DFT results

We ran r²SCAN on AgScSe2 in R3m and found that its unit cell volume (hexagonal axes) is 285.6 Å³ and its number of atoms in the cell is 12.
When Mg5ZnO6 in C2/m, no. 12 is calculated with r²SCAN+U, the volume of the unit cell (24 atoms) is 224.6 Å³.
We ran SevenNet-0+D3(BJ) (machine-learned potential) on CsSbF6 in R-3, no. 148 and found that its cell volume (hexagonal axes, 24 atoms) is 438.5 Å³ and its volume per atom is 18.27 Å³.
When ScRu2 in P63/mmc is calculated with r²SCAN, the unit cell volume (12 atoms) is 193.6 Å³.
We ran HSE06 on ScZrCoZn in P4mm, no. 99 and found that its unit cell volume is 71.28 Å³ and its number of atoms in the cell is 4.
When Cs2BaPbCl6 in P4/mmm, no. 123 is calculated with PBE, the cell volume (Z = 1) is 409.4 Å³.
When Ba2TiSnO6 in P4/mmm, no. 123 is calculated with r²SCAN, the unit cell volume (Z = 1) is 134.6 Å³.
We ran r²SCAN on ScInAl2O6 in P-3m1, no. 164 and found that its unit cell volume (Z = 1) is 106.4 Å³.
We ran r²SCAN on Sc4PtAu2Ga in R-3m, no. 166 and found that its unit-cell volume (hexagonal axes, Z = 3) is 452.4 Å³ and its volume per atom is 18.85 Å³.
When RuB in P-6m2, no. 187 is calculated with TPSS, the unit cell volume (Z = 1) is 20.15 Å³ and the volume per atom is 10.08 Å³.
We ran PBE on Cd2TiSnO6 in R3, no. 146 and found that its unit cell volume (hexagonal axes) is 386.5 Å³ and its number of atoms in the cell is 30.
When Na2TiCl6 in R-3, no. 148 is calculated with r²SCAN+rVV10, the unit cell volume (hexagonal axes) is 642.6 Å³, the number of atoms in the cell is 27 and the volume per atom is 23.80 Å³.
When SrPdSi in P213, no. 198 is calculated with PBE, the unit cell volume is 282.4 Å³ and the number of atoms in the cell is 12.
When LuAlO3 perovskite is calculated with HSE06, the cell volume (Z = 4) is 198.6 Å³ and the volume per atom is 9.930 Å³.
We ran r²SCAN+U on Mn5F12 in P312, no. 149 and found that its unit-cell volume is 215.7 Å³ and its number of formula units Z is 1.
We ran r²SCAN+rVV10 on O3-NaCrO2 in R-3m and found that its unit cell volume (hexagonal axes, Z = 3) is 120.1 Å³.
When AgMoO3 in Pm-3m is calculated with PBEsol, the conventional cell volume (Z = 1) is 58.23 Å³ and the volume per atom is 11.65 Å³.
When NaCaScBr6 in Cc, no. 9 is calculated with r²SCAN+rVV10, the unit-cell volume (36 atoms) is 1091 Å³ and the volume per atom is 30.30 Å³.
When Mg6Si2NF in Fm-3m is calculated with WC, the volume of the unit cell is 635.8 Å³, the number of atoms in the cell is 40 and the volume per atom is 15.90 Å³.
We ran r²SCAN on La12Co7Al in R-3, no. 148 and found that its unit cell volume (hexagonal axes) is 1657 Å³ and its number of atoms in the cell is 60.
We ran r²SCAN on Zr4NiGa in P4/mcc, no. 124 and found that its volume of the conventional unit cell is 233.1 Å³ and its number of atoms in the cell is 12.
When Rb2TiCl4F2 in C2/m, no. 12 is calculated with r²SCANh, the volume of the unit cell (18 atoms) is 465.3 Å³.
When ZrFe6Sn6 in P6/mmm, no. 191 is calculated with r²SCAN, the conventional cell volume (13 atoms) is 222.4 Å³.
We ran PBEsol on MnS2 in Pa-3, no. 205 and found that its cell volume is 160.7 Å³ and its number of atoms in the cell is 12.
When Ba2HgO2Br2 in C2/m is calculated with SevenNet-0 (machine-learned potential), the volume of the conventional unit cell (Z = 2) is 390.0 Å³ and the volume per atom is 27.85 Å³.
When ScBi3Ru2O9 in C2/m, no. 12 is calculated with r²SCAN, the volume of the unit cell is 393.9 Å³ and the number of formula units Z is 2.
When ZnGa2O4 in Imma, no. 74 is calculated with HSE06, the volume of the conventional unit cell (Z = 4) is 287.6 Å³ and the volume per atom is 10.27 Å³.
When BS in P63/mmc is calculated with LDA, the unit-cell volume is 41.16 Å³ and the number of atoms in the cell is 4.
When Rb4ZnHgCl8 in Pm, no. 6 is calculated with SevenNet-l3i5 (machine-learned potential), the unit-cell volume is 494.8 Å³, the number of atoms in the cell is 14 and the volume per atom is 35.34 Å³.
When MoB4 in P63/mmc, no. 194 is calculated with r²SCAN, the unit-cell volume (10 atoms) is 82.42 Å³ and the volume per atom is 8.242 Å³.
When LiCoB4 in Pbam, no. 55 is calculated with r²SCAN, the cell volume V is 194.4 Å³, the number of atoms in the cell is 24 and the volume per atom is 8.100 Å³.
We ran r²SCAN on AcAg in Pm-3m, no. 221 and found that its unit cell volume (Z = 1) is 61.80 Å³.